First-principles data

HSE06 predicts that the random-alloy phase of MoTe<sub>1.5</sub>Se<sub>0.5</sub> (P6<sub>3</sub>/mmc) has a K-valley conduction band energy relative to the VBM of 1.43 eV.
HSE06 gives the random-alloy phase of MgGe<sub>0.875</sub>Si<sub>0.125</sub>P<sub>2</sub> (I-42d) a separation between the VBM and the conduction-band edge close to wave vector (0.1, 0, 1) of 2.23 eV.
HSE06 predicts that a random alloy of Cu2ZnSiSe2.5S1.5 (Pmn21) has a separation between the VBM and the conduction-band edge close to wave vector (0, 0, 0.4) of 2.35 eV.
HSE06 gives the random-alloy phase of MoSe<sub>0.514</sub>S<sub>1.486</sub> (R3m) a separation between the VBM and the conduction-band edge close to wave vector (0.33, 0.34, 0.5) of 1.48 eV and a separation between the VBM and the conduction-band edge close to wave vector (0.18, 0.18, 0) of 1.49 eV.